Simulation summary

K2GeF6 [P-3m1] by hybrid DFT (HSE06) -> net moment 0.00 μB/formula unit
V₄S₉Br₄ [P4/nmm, #129] by r²SCAN+rVV10 -> total spin moment 0.00 μB/formula unit